r2SCAN with independent particles and HSE06's gap, at long wavelengths gives Na4Ga3Ge3O12(OH) in R3c, rhombohedral (gap: HSE06, wavelength: 589, thickness: 500) a zero-frequency IPA refractive index n(0) of 1.57 and a long-wavelength birefringence in the independent-particle approximation of 0.001.